We ran Boltzmann equation in r2SCAN+U on monoclinic potassium manganese iron oxide (KMnFeO4) [P21/m, no. 11] (temperature: 300) and found that its mean fractional phonon linewidth ⟨Γ/ω⟩ at room temperature from r²SCAN+U is 1.5 % and its relative contribution of phonon coherences to the lattice thermal conductivity at room temperature (BTE, r2SCAN+U) is 4.61 %.
We ran Boltzmann equation in r2SCAN+U on orthorhombic potassium copper oxide (K2CuO2) [Immm, no. 71] (temperature: 300) and found that its mean fractional phonon linewidth ⟨Γ/ω⟩ at room temperature from r²SCAN+U is 3.9 % and its relative contribution of phonon coherences to the lattice thermal conductivity at room temperature (BTE, r2SCAN+U) is 5.94 %.
When orthorhombic Fe2Cr2As2O9 [Pbam, no. 55] (temperature: 300) is calculated with Boltzmann equation in r2SCAN+U, the mean fractional phonon linewidth ⟨Γ/ω⟩ at room temperature from r²SCAN+U is 1.4 % and the relative contribution of phonon coherences to the lattice thermal conductivity at room temperature (BTE, r2SCAN+U) is 4.00 %.